Simulation summary

Crystal, Space group, Case, Theory, CO adsorption energy (HSE06+D4) [eV]
BaIn2P2, P21/m, (001) surface, the study of adsorption in HSE06+D4 (starting from r2SCAN+rVV10's structures), -0.30